Computed values

Formula	Space group	Method	Remark	Total spin moment [μB per formula unit]
Ni₃Fe₅Y₂B₂	P6mm	r²SCAN	-	0.00
dichlorine hexaoxide	P1	r2SCAN+rVV10	-	0.00
CoFeB₂	Pmc2₁	vdW-DF-cx	other calculations of this phase find no net moment	1.08
MnCoNiGe	F-43m	GGA-PBE	-	4.85